First-principles data

We ran r2SCAN+rVV10 on SnInO<sub>x</sub> glass (Sn:In = 72:28) (remark: a learned potential made the glass; this method failed its lab check; its conductivities tend to be low) and found that its κ<sub>AF</sub> at 300 K is 0.813 W m-1 K-1 and its thermal diffusivity coefficient at 300 K is 0.330 mm²/s.
We ran DFT-r2SCAN on Pd<sub>9</sub>ZnBi<sub>2</sub> intermetallic (space group #123) and found that its reflectance (λ = 450 nm) is 64 %, its reflectance (λ = 550 nm) is 68 %, its reflectance (λ = 633 nm) is 65 % and its reflectance (λ = 650 nm) is 65 %.
When Y on La's site next to Y on La's site in hexagonal La2O3 (space group P-3m1) is calculated with DFT-HSE06 (remark: a level of Y_La(-1) may be missing), the complex binding energy for Fermi level at the conduction band minimum (energy released on pairing) is -0.21 eV.
When the manganese iron silicide Mn<sub>2</sub>FeSi (space group #216) (on the lattice of Mn2FeGe) is calculated with DFT-HSE06 (remark: doubtful), the softest optical mode frequency at q = 0 (negative if unstable) is 135.1 cm⁻¹.
When IrV2S4 (space group C2/m) is calculated with DFT-r2SCAN, the net magnetic moment μ is 0.00 μ_B/atom.
We ran DFT-r2SCAN on the potassium rhenium hydride K<sub>2</sub>ReH<sub>9</sub> (space group #189) and found that its vibrational Helmholtz energy A<sub>vib</sub> at 50 K is 166 meV per atom, its vibrational Helmholtz energy A<sub>vib</sub> at 100 K is 164 meV per atom, its vibrational Helmholtz energy A<sub>vib</sub> at 200 K is 155 meV per atom, its vibrational Helmholtz energy A<sub>vib</sub> at 298 K is 142 meV per atom, its vibrational Helmholtz energy A<sub>vib</sub> at 600 K is 81 meV per atom and its vibrational Helmholtz energy A<sub>vib</sub> at 1000 K is -41 meV per atom.
When LiGe<sub>2</sub>N<sub>3</sub> (space group #36) is calculated with DFT-r2SCAN, the energy above hull (E<sub>hull</sub>) is 0.0 meV per atom, the cohesive energy is 4.40 eV atom⁻¹ and the calculated density is 4.86 g/cm³.
When Zr<sub>3</sub>GeO<sub>8</sub> (space group #121) (+2.25% shear strain between [001] and [110]) is calculated with DFT-r2SCAN (remark: without LO-TO splitting), the highest Γ-point phonon frequency is 765 cm⁻¹.
We ran DFT-r2SCAN on BaEr2Si3O10 (space group P21/m) and found that its high-frequency relative permittivity is 3.05, its ionic permittivity is 6.62, its n is 1.75, its birefringence is 0.026, its below-gap reflectance is 0.074 and its electronic polarizability volume is 20.7 Å³ per formula unit.
When the lithium calcium silicide LiCaSi<sub>2</sub> (space group #62) is calculated with DFT-r2SCAN, the calcium 3d density of states at the Fermi energy per eV per calcium atom is 0.42 and the silicon 3p density of states at the Fermi energy per eV per silicon atom is 0.40.
We ran DFT-HSE06 on In2S (space group R-3m) and found that its computed band-gap energy is 0.00 eV.
When the barium palladium germanide BaPd<sub>2</sub>Ge<sub>2</sub> (space group #129) is calculated with DFT-r2SCAN, the volume per atom is 21.1 A^3/atom.